Q: What does HISS give for the (010) surface of K2S2O5 (P21/m) (9.2 Å film)?
A: The E_vac − E_CBM is 1.83 eV.

Q: What does r2SCAN+rVV10 give for CaMg₅(CO₃)(PO₄)₃(OH) (P1̄, No. 2)?
A: The bulk modulus B is 96 GPa.

Task: estimate the r2SCAN+rVV10 and r2SCAN result for CaAg2Te2 (P-3m1).
Answer: electron Fröhlich coupling constant 0.514, electron-polaron binding energy E_b 11 meV, electron polaron effective mass 0.17 m0, Fröhlich α (holes) 0.872, polaron binding energy E_p (holes) 18 meV and effective mass of the hole polaron 0.55 m0

Q: What does LDA+SOC give for V2Cr2Al5 (Immm)?
A: The D(E) averaged from about 0.2 eV below to about 0.2 eV above E_F is 0.851 states/eV per atom, the largest single-site spin moment (m_max) is 0.789 μ_B and the magnitude of the largest atomic orbital magnetic moment is 0.007 μ_B.

Task: estimate the r2SCAN result for PbZrV₂O₈ (P3̄m1, No. 164).
Answer: EFG V_zz (Pb) -27.0 ×10²¹ V/m², asymmetry parameter η of the Pb EFG tensor 0.00, EFG V_zz (Zr) -7.40 ×10²¹ V/m², asymmetry parameter η of the Zr EFG tensor 0.00, abs(C_Q) for Zr 31.5 MHz and highest pure quadrupole resonance frequency of zirconium 9.44 MHz

Q: What does r2SCAN give for Ti4AlBi2 (I4/mcm)?
A: The Fermi-level density of states is 0.52 per eV per atom.

Q: What does PET-MAD-S 1.6+D3(BJ) (machine-learned potential) give for SiC (Cmmm, No. 65) (P = 6 GPa)?
A: The softest optical mode frequency at q = 0 (negative if unstable) is 274.0 cm^-1.

Task: estimate the r2SCAN + spin-orbit coupling result for free holes in Tm₂O₂(CN₂) (P3̄m1, No. 164).
Answer: maximum power factor divided by relaxation time at room temperature 16 ×10¹⁰ W/(m K² s), maximum power factor divided by relaxation time at 600 K 37 ×10¹⁰ W/(m K² s) and maximum power factor divided by relaxation time at 900 K 51 ×10¹⁰ W/(m K² s)

Task: estimate the r2SCAN result for Ca₃LaAu₂ (Pmc2₁, No. 26).
Answer: unscreened free-electron (Drude) plasma energy 1.98 eV, minimum principal-axis bare plasma energy ħω_p,min 1.47 eV, position of the lowest plasmon resonance 3.85 eV, width of the transparency window above the plasmon 0.00 eV, −Re(ε)/Im(ε) at a wavelength of 633 nm 0.74 and absorptance averaged over the solar spectrum in the opaque limit 35 %

Q: What does r2SCAN give for Heusler MnRh₂Al(110) (4.2 Å thick) (remark: doubtful)?
A: The degree of spin polarisation around E_F is 25.17 %.

Q: What does r2SCAN give for CaIr₂Ga₃ (Cmcm, No. 63)?
A: The stiffness coefficient c44 is 58.7 GPa, the stiffness coefficient c55 is 42.1 GPa and the stiffness coefficient c66 is 29.9 GPa.

Q: What does r2SCAN give for Eu₂Sn₂O₇ pyrochlore?
A: The avg. Bader vol. (Eu) is 15.1 Å^3, the avg. Bader vol. (Sn) is 10.0 Å^3 and the avg. Bader vol. (O) is 13.5 Å^3.

Q: What does r2SCAN give for Ba2Au3Zn4In (P-4m2)?
A: The EFG V_zz (Ba) is 0.71 ×10²¹ V/m², the asymmetry parameter η of the Ba EFG tensor is 0.41, the abs(C_Q) for Ba is 4.05 MHz, the highest pure quadrupole resonance frequency of barium is 2.08 MHz, the EFG V_zz (In) is -10.8 ×10²¹ V/m² and the asymmetry parameter η of the In EFG tensor is 0.00.

Task: estimate the r2SCAN+rVV10 result for Rb₄IBr₂Cl (Imma, No. 74).
Answer: distance between the nearest rubidium and bromine atoms 3.37 angstrom, distance between the nearest rubidium and chlorine atoms 3.39 angstrom and distance between the nearest rubidium and iodine atoms 3.53 angstrom

Task: estimate the r2SCAN+rVV10 result for MgGeP₂(001) on Sr₃As₄(110).
Answer: minimum interfacial distance 2.31 angstrom

Task: estimate the r2SCAN+rVV10 result for tetragonal PbTiO₃(100) on AlGaAs₂(100) [zincblende (110)], lattice match 2.
Answer: work of separation 1.04 J/m², minimum interfacial distance 1.83 angstrom and interface dipole -0.991 eV

Q: What does r2SCAN give for Y₅Sn (Cmmm, No. 65)?
A: The total DOS at the Fermi energy calculated with SOC is 0.97 per eV per atom.

Task: estimate the r2SCAN+rVV10 result for glassy Zr₀.₉₅Sr₀.₀₅O₁.₉₅ (remark: a learned potential made the glass).
Answer: Cahill-Pohl minimum thermal conductivity at room temperature 1.1 W/mK, high-temperature minimum thermal conductivity (Cahill model) 1.3 W/mK, speed of sound (longitudinal) 6.01 km/s and transverse sound speed c_T 3.13 km/s

Q: What does r2SCAN give for MgZr₂Au₆ (C2/m, No. 12)?
A: The real relative permittivity (n² − k²) at 633 nm is 7.0 and the Im(ε) at 633 nm is 19.

Q: What does r2SCAN give for HfTi2Ir3 (P4/mmm)?
A: The stiffness coefficient c11 is 358 GPa, the stiffness coefficient c12 is 163 GPa, the stiffness coefficient c13 is 182 GPa, the stiffness coefficient c33 is 369 GPa, the stiffness coefficient c44 is 83.8 GPa and the stiffness coefficient c66 is 77.6 GPa.

Q: What does r2SCAN give for ScRh₂ (Fd3̄m, No. 227)?
A: The bulk modulus B is 189 GPa.

Q: What does r2SCAN+rVV10 give for Pt₂TeSe₄ (Fd3̄m, No. 227)?
A: The heat of formation is -0.08 eV atom⁻¹.

Q: What does r2SCAN+rVV10 shifted to the HSE06 gap give for C₂₂H₂₈Ag₂N₄O₁₀S₂ (P1̄, No. 2)?
A: The E_onset (direct absorption, α = 1/μm) is 3.51 eV, the calculated offset of the absorption onset above the band gap is 0.30 eV, the E_onset (direct absorption, α = 10/μm) is 4.28 eV, the absorption coefficient at 589 nm from direct transitions is 0.00 per μm and the theoretical maximum power conversion efficiency of a 0.5 μm thick solar cell from direct absorption is 1.5 %.

Q: What does r2SCAN+rVV10 give for YBiCo₂Se₅ (P1, No. 1)?
A: The heat of formation is -0.79 eV atom⁻¹.